SevenNet-0 (machine-learned potential) gives Sb$_4$Ta$_2$O$_{11}$ (P$\bar{1}$, #2) a cell volume V of 522.2 Å³ and a number of formula units Z of 2.
PBE predicts that CaF2-type PtGa$_2$ has a unit cell volume of 217.1 Å³ and a number of formula units Z of 4.
PBEsol gives MgPb$_3$Sn$_2$Se$_6$ (P3m1, #156) a unit cell volume of 316.7 Å³, a number of atoms in the cell of 12 and a volume per atom of 26.39 Å³.
revPBE0 gives MgZnS$_2$ (Pna2$_1$, #33) a volume of the unit cell of 347.0 Å³ and a number of formula units Z of 4.
MACE-MPA-0 (machine-learned potential) gives TiTaO$_4$ (P$\bar{4}$m2, #115) a cell volume V of 63.22 Å³ and a number of formula units Z of 1.
r2SCAN predicts that Cu$_2$Au$_4$O$_3$ (Amm2, #38) has a cell volume of 952.6 Å³ and a number of atoms in the cell of 72.
PBEsol gives Zr3Al3C5 (P63/mmc) a conventional cell volume of 264.3 Å³, a number of formula units Z of 2 and a volume per atom of 12.01 Å³.
HSE06 predicts that defect chalcopyrite CdGa$_2$S$_4$ (I$\bar{4}$, #82) has a unit cell volume of 323.4 Å³ and a number of atoms in the cell of 14.